DFT results

| Formula | Space group | Theory | Remark | Result |
|---|---|---|---|---|
| monoclinic NbV₈Al₂ | C2/m | r²SCAN | - | total spin moment per formula unit 0.00 μB |
| trigonal NiCo₄Pd | P3m1 | SCAN+rVV10 | another spin order may be lower | net moment 8.39 μB/formula unit |